[r2SCAN+rVV10] tin monoxide (Pca2_1): Sn–O nearest-neighbor distance = 2.10 Å
[PET-OMAD-S (machine-learned potential)] ThCr2Si2-type BaRu2As2 (I4/mmm): bulk modulus B_0 = 77 GPa